According to GGA-PBE, monoclinic Li2H2PCl in Pm has a conventional cell volume (Z = 1) of 89.32 Å³ and a volume per atom of 14.89 Å³.
At the LDA level, rock-salt NbC in Fm-3m shows a conventional cell volume (8 atoms) of 88.36 Å³.
At the GGA-PBEsol level, monoclinic SnGe5N8 in Pm shows a conventional cell volume of 181.9 Å³, a number of formula units Z of 1 and a volume per atom of 12.99 Å³.
At the r2SCAN+U level, trigonal Cs2LiVF6 in P-3m1 shows a conventional cell volume of 172.3 Å³ and a number of formula units Z of 1.
At the r2SCAN+rVV10 level, triclinic Na2Bi2Sc3F17 in P-1 shows a conventional cell volume of 363.1 Å³, a number of atoms in the cell of 24 and a volume per atom of 15.13 Å³.
At the GGA-PBEsol level, orthorhombic TiNb5Ta2C6 in Amm2 shows a conventional cell volume of 340.0 Å³ and a number of atoms in the cell of 28.
According to r2SCAN+rVV10, monoclinic C4H14N2O11S2U in C2/c has a conventional cell volume of 1251 Å³ and a number of formula units Z of 4.
At the r²SCAN level, trigonal CaMg2Bi2 in P-3m1 shows a conventional cell volume of 150.9 Å³ and a number of formula units Z of 1.
At the r²SCAN level, tetragonal vanadium pentoxide (V2O5) in P4/n shows a conventional cell volume of 177.0 Å³, a number of atoms in the cell of 14 and a volume per atom of 12.64 Å³.
According to r2SCAN+D3(BJ)-ATM+SOC, trigonal CsCdYF6 in P312 has a conventional cell volume (Z = 1) of 193.8 Å³.
According to r²SCAN, rhombohedral Y2Rh2Cu15 in R-3m has a conventional cell volume (hexagonal axes) of 772.4 Å³ and a number of formula units Z of 3.
According to LDA, trigonal InGaBi2 in P3m1 has a conventional cell volume of 133.5 Å³, a number of formula units Z of 1 and a volume per atom of 33.37 Å³.